Calculated properties

Calculations on rhombohedral In4N3Sb [R3m] with GFN1-xTB (tight binding) yield a volume of the unit cell (hexagonal axes) of 444.7 Å³ and a number of atoms in the cell of 24.
With PET-OMat-S (machine-learned potential), we obtain for tetragonal MoNb2Si2 [P4/mbm] a unit cell volume of 155.5 Å³ and a number of formula units Z of 2.
Calculations on Ba5O4S [C2/m] with rev-vdW-DF2 yield a unit cell volume of 466.6 Å³ and a number of formula units Z of 2.
Calculations on orthorhombic Si2Te [Pmmn] with r2SCAN+rVV10 yield a volume of the conventional unit cell (6 atoms) of 150.8 Å³.
Calculations on rock-salt LaSb with PBE yield a unit cell volume of 280.5 Å³ and a number of formula units Z of 4.
Calculations on 3C-CSi [F-43m] with r2SCAN yield a volume of the unit cell of 82.61 Å³ and a number of atoms in the cell of 8.
With PET-OMat-S (machine-learned potential), we obtain for diamond cubic Si [Fd-3m] a volume of the unit cell (8 atoms) of 163.4 Å³.
Calculations on cubic Co3Mn4Ni [Im-3m] with mBEEF yield a unit cell volume (Z = 2) of 186.8 Å³.
With SCAN, we obtain for SO3 [P212121] a volume of the unit cell (Z = 4) of 218.4 Å³ and a volume per atom of 13.65 Å³.
Calculations on monoclinic GeHf2O8Zr [Cm] with r2SCAN yield a unit cell volume of 326.9 Å³ and a number of formula units Z of 2.
Calculations on tetragonal GdIrNiSi2 [I-4m2] with r2SCAN yield a unit cell volume (Z = 2) of 158.7 Å³ and a volume per atom of 15.87 Å³.
Calculations on orthorhombic AuHfPdPt [F222] with PBEsol yield a volume of the unit cell of 260.1 Å³, a number of formula units Z of 4 and a volume per atom of 16.26 Å³.
With PBE, we obtain for orthorhombic Sc7TiZr [Ama2] a unit cell volume of 846.0 Å³ and a number of atoms in the cell of 36.
Calculations on tetragonal GaN2Sc [P-4m2] with revPBE yield a unit-cell volume (4 atoms) of 54.47 Å³.
Calculations on monoclinic I6K2Re [P2_1/c] with r2SCAN yield a volume of the conventional unit cell (Z = 2) of 730.4 Å³.
With PET-MAD-S 1.6 (machine-learned potential), we obtain for hexagonal GePdTa [P6_3mc] a cell volume V of 95.74 Å³, a number of formula units Z of 2 and a volume per atom of 15.96 Å³.
With PBE+U, we obtain for Cr5Tl7O12 [C2/m] a cell volume of 777.6 Å³, a number of atoms in the cell of 48 and a volume per atom of 16.20 Å³.
Calculations on monoclinic Cl6Cu2Mg [C2/m] with r2SCAN+rVV10 yield a unit-cell volume of 377.2 Å³ and a number of atoms in the cell of 18.
With PBEsol, we obtain for orthorhombic GeRh4SiTi2 [Cmmm] (remark: doubtful: it relaxed to a cell whose proportions differ from the given one's by over 8%) a unit cell volume of 218.3 Å³, a number of atoms in the cell of 16 and a volume per atom of 13.64 Å³.
With r2SCAN+rVV10, we obtain for monoclinic CeCsPdS3 [P2_1/m] a unit cell volume (12 atoms) of 339.2 Å³.
With HSE06, we obtain for tetragonal N4Sc2SnZn [I-4] a volume of the unit cell of 223.2 Å³ and a number of formula units Z of 2.
With PBE+D3, we obtain for Cs2GeF6 [Fm-3m] a conventional cell volume (36 atoms) of 737.2 Å³.
With PBEsol, we obtain for monoclinic Al2Co5Cu3 [Pm] a unit cell volume of 113.5 Å³ and a number of atoms in the cell of 10.
With r2SCAN, we obtain for WZ InP a unit-cell volume (4 atoms) of 103.0 Å³ and a volume per atom of 25.75 Å³.
Calculations on MgS [F-43m] with r2SCAN+rVV10 yield a volume of the unit cell of 179.4 Å³ and a number of atoms in the cell of 8.
Calculations on hexagonal AgErSn [P6_3mc] with r2SCAN yield a unit-cell volume (6 atoms) of 139.1 Å³ and a volume per atom of 23.19 Å³.
Calculations on O1-CoO2 [P-3m1] with LDA+U yield a unit cell volume (Z = 1) of 28.63 Å³.
Calculations on tetragonal In5RuTh [P4/mmm] with PBE yield a unit cell volume of 170.7 Å³ and a number of atoms in the cell of 7.
With HSE06, we obtain for Cu2GaS3 [Cc] a volume of the conventional unit cell (24 atoms) of 446.6 Å³ and a volume per atom of 18.61 Å³.
With HSE06+D3, we obtain for orthorhombic F48IN8O16P7 [Cmmm] a volume of the conventional unit cell of 2046 Å³ and a number of atoms in the cell of 160.
With PBE+U, we obtain for α-MnO4S a unit cell volume (24 atoms) of 303.8 Å³.
With PBE, we obtain for trigonal AlGaNP [P3m1] a volume of the unit cell of 64.24 Å³ and a number of atoms in the cell of 4.